{"formula": "cubic Ru₂Tb₂O₇", "sg": "Fd3̄m", "xc": "DFT-r2SCAN", "G-modulus [GPa]": 96.2, "Young's modulus of elasticity [GPa]": 251, "Poisson ratio (ν)": 0.30, "crystal density [g/cm^3]": 7.97, "hydrostatic bulk modulus [GPa]": 212, "universal elastic anisotropy (AU)": 0.00}
{"formula": "monoclinic C₂H₅NaO₆P₂Zn", "sg": "P2₁/c", "xc": "r2SCAN+rVV10", "G-modulus [GPa]": 21.7, "Young's modulus of elasticity [GPa]": 54.3, "Poisson ratio (ν)": 0.25, "crystal density [g/cm^3]": 2.56, "hydrostatic bulk modulus [GPa]": 35.1, "universal elastic anisotropy (AU)": 0.38}